First-principles data

We ran GFN1-xTB (tight binding) on tetragonal As1 In2 P1 (P-4m2) and found that its cell volume V (4 atoms) is 109.0 Å³.
We ran CHGNet 0.3.0 (machine-learned potential) on rock-salt GaN (Fm-3m) and found that its cell volume (8 atoms) is 78.24 Å³.
When trigonal Ba2 F6 Mg1 (P-3m1) is calculated with DFT-PBE, the conventional cell volume (9 atoms) is 155.4 Å³.
When hexagonal In1 Nd1 Pt1 (P-62m) is calculated with DFT-r2SCAN, the unit cell volume (9 atoms) is 207.5 Å³.
When SrLaMgTaO6 (P21) is calculated with DFT-r2SCAN, the cell volume V is 253.6 Å³ and the number of formula units Z is 2.
We ran PET-MAD-S 1.6 (machine-learned potential) on Mg6InBi5 (P-1) and found that its unit cell volume (12 atoms) is 331.0 Å³.
We ran r2SCAN+rVV10 on tetragonal O19 Sc20 (I4/m) and found that its cell volume (Z = 2) is 874.4 Å³.
When cubic Ag1 Al4 Ni3 (Im-3m) is calculated with HSE03, the cell volume V is 206.2 Å³, the number of atoms in the cell is 16 and the volume per atom is 12.89 Å³.
When Mg3N2 (R-3c) is calculated with DFT-r2SCAN, the unit cell volume (hexagonal axes) is 357.0 Å³ and the number of formula units Z is 6.
We ran B3LYP on rhombohedral Ca2 La1 O6 Ta1 (R-3) and found that its cell volume (hexagonal axes) is 443.7 Å³, its number of atoms in the cell is 30 and its volume per atom is 14.79 Å³.
When rhombohedral Cd4 Sn1 Te5 (R3m) is calculated with DFT-PBEsol, the cell volume V (hexagonal axes, Z = 3) is 1081 Å³.
When monoclinic Cd1 O2 Zn1 (Cm) is calculated with r2SCAN+SOC, the cell volume is 332.0 Å³ and the number of atoms in the cell is 24.
When tetragonal Co1 Si1 Ta4 (I422) is calculated with GAM, the unit cell volume is 187.5 Å³, the number of atoms in the cell is 12 and the volume per atom is 15.63 Å³.
We ran PET-MAD-S 1.6 (machine-learned potential) on ZrMoPt4 (Pmmm) and found that its unit-cell volume (6 atoms) is 96.52 Å³.
We ran SCAN+rVV10 on Ag2CdSiTe4 (I-42m) and found that its unit-cell volume is 489.7 Å³, its number of formula units Z is 2 and its volume per atom is 30.61 Å³.
We ran PET-MAD-S 1.6+D3(BJ) (machine-learned potential) on monoclinic Bi4 Br3 Cl1 S4 (Pm) and found that its cell volume V is 324.9 Å³, its number of formula units Z is 1 and its volume per atom is 27.08 Å³.
We ran vdW-DF-C09 on rhombohedral Al1 La1 O6 Sc1 Y1 (R3) and found that its unit cell volume (hexagonal axes, Z = 3) is 350.2 Å³ and its volume per atom is 11.67 Å³.
We ran DFT-r2SCAN on monoclinic Ge1 La2 Pt1 (P2$_1$/m) and found that its unit cell volume is 213.9 Å³ and its number of formula units Z is 2.
When BiCuPtS3 (P212121) is calculated with DFT-r2SCAN, the unit-cell volume is 484.8 Å³ and the number of formula units Z is 4.
We ran MACE-MPA-0 (machine-learned potential) on monoclinic Cr1 P8 Ti1 (C2) and found that its unit cell volume is 314.9 Å³ and its number of atoms in the cell is 20.
We ran DFT-PBEsol on tetragonal Br1 Cs3 I2 (P4/mmm) and found that its volume of the unit cell is 260.1 Å³, its number of atoms in the cell is 6 and its volume per atom is 43.34 Å³.
We ran DFT-PBEsol on PbGeSi2O8 (C2) and found that its volume of the conventional unit cell (Z = 2) is 364.0 Å³.
We ran r2SCAN+rVV10 on tetragonal Ba4 Bi2 O1 (I4mm) and found that its cell volume is 519.1 Å³ and its number of atoms in the cell is 14.
When KLuW2O8 (C2/c) is calculated with vdW-DF2, the conventional cell volume is 665.8 Å³ and the number of formula units Z is 4.
When trigonal Hf2 Li7 N6 Sc1 (P-31m) is calculated with DFT-r2SCAN, the unit-cell volume is 149.3 Å³ and the number of atoms in the cell is 16.
When orthorhombic Al3 In1 La1 (Imma) is calculated with DFT-r2SCAN, the volume of the conventional unit cell (Z = 4) is 444.4 Å³.
When orthorhombic Ac1 Pt2 Sn1 (Pmma) is calculated with r2SCAN+rVV10, the cell volume (Z = 2) is 187.9 Å³.
We ran vdW-DF-C09 on Sn3C2Ge (Imm2) and found that its volume of the conventional unit cell is 241.2 Å³, its number of formula units Z is 2 and its volume per atom is 20.10 Å³.
We ran PET-OMat-S (machine-learned potential) on monoclinic Cd5 S4 Se2 Zn1 (Cm) and found that its volume of the conventional unit cell is 630.4 Å³, its number of formula units Z is 2 and its volume per atom is 26.27 Å³.
We ran GFN1-xTB (tight binding) on orthorhombic Al2 As3 Ga1 (Imm2) and found that its unit cell volume (12 atoms) is 269.2 Å³.
We ran HSE03 on Mg2LaAg2 (I4/mmm) and found that its unit cell volume is 242.7 Å³ and its number of formula units Z is 2.
We ran PET-OMAD-S (machine-learned potential) on monoclinic As1 Be2 P3 Sn2 (C2) and found that its volume of the conventional unit cell is 321.1 Å³ and its number of formula units Z is 2.